DFT results

Within r2SCAN+rVV10, Ca2Pb2Mg2WTeO12 (space group P1) is found to have a unit cell volume of 242.0 Å³ and a number of formula units Z of 1. SrCrSnAs2 (space group C2/m) was studied in DFT-r2SCAN, where its unit cell volume equals 1525 Å³ and its number of atoms in the cell equals 60. Hf2Co2Zn (space group P4/mbm) was studied in DFT-PBEsol, where its conventional cell volume equals 150.1 Å³ and its number of formula units Z equals 2. ZrCr4N5 (space group R-3m) was studied in DFT-PBE, where its cell volume V (hexagonal axes, 30 atoms) equals 288.6 Å³.